{"compound": "LaYO4", "space_group": "P21/m, monoclinic", "method": "HSE", "E_f [eV per atom]": -3.01}
{"compound": "NaGeO5P", "space_group": "C2/c, monoclinic", "method": "r²SCAN", "E_f [eV per atom]": -2.19}
{"compound": "GaInZn", "space_group": "C2/m, monoclinic", "method": "rev-vdW-DF2", "remark": "doubtful: it includes the strain energy of another functional's geometry", "E_f [eV per atom]": 0.05}
{"compound": "Na5P3O10", "space_group": "C2/c, monoclinic", "method": "r²SCAN", "E_f [eV per atom]": -2.42, "experimental value": "formation enthalpy -1054 kcal/mol (form II, 298 K)"}
{"compound": "HfMnSr2O6", "space_group": "I4/m, tetragonal", "method": "r2SCAN+U", "E_f [eV per atom]": -3.15}
{"compound": "AgAl2S3I", "space_group": "Cm", "method": "LDA", "E_f [eV per atom]": -0.94}
{"compound": "GaZnPt2Sr", "space_group": "I-4m2, tetragonal", "method": "r²SCAN", "E_f [eV per atom]": -0.83}
{"compound": "NiCo8", "space_group": "I4/mmm, tetragonal", "method": "r²SCAN", "E_f [eV per atom]": -0.02}
{"compound": "GaMoO4", "space_group": "Cmmm, orthorhombic", "method": "HSE", "E_f [eV per atom]": -1.84}
{"compound": "LaNiCu2", "space_group": "R3m", "method": "r²SCAN", "E_f [eV per atom]": -0.19}
{"compound": "ZnLiRbS2", "space_group": "I-4m2, tetragonal", "method": "LDA", "E_f [eV per atom]": -1.25}
{"compound": "Ru2SiGe", "space_group": "R-3m, rhombohedral", "system": "(4,4) superlattice", "method": "GGA-PBEsol", "E_f [eV per atom]": -0.50}